Simulation summary

r2SCAN run on GaPO₃Se (P1, no. 1) finished: index of refraction (polarization at polar angle 82° from z, azimuth −85° from x) = 1.668, index of refraction (polarization at polar angle 86° from z, azimuth −176° from x) = 1.740, index of refraction (polarization at polar angle 9° from z, azimuth 69° from x) = 1.952